r²SCAN run on CsGaOCl2 [Pbcm] finished: crystallographic density Dx = 3.61 g/cm3, energy above the lowest-energy combination of other phases = 54 meV/atom, cohesive energy = 3.75 eV/atom
r²SCAN+rVV10 run on NaBr₂Cl [P4/mmm] finished: crystallographic density Dx = 2.89 g/cm3, energy above the lowest-energy combination of other phases = 110 meV/atom, cohesive energy = 2.32 eV/atom
r²SCAN run on SrNb₂O₆ [P6₃/mcm] finished: crystallographic density Dx = 4.71 g/cm3, energy above the lowest-energy combination of other phases = 39 meV/atom, cohesive energy = 6.62 eV/atom [experimental value: SrNb2O6 (monoclinic, P21/c): density = 5.11 g/cm³ (298 K)]
r²SCAN run on NaAuCO3 [Pnma] finished: crystallographic density Dx = 5.70 g/cm3, energy above the lowest-energy combination of other phases = 10 meV/atom, cohesive energy = 4.73 eV/atom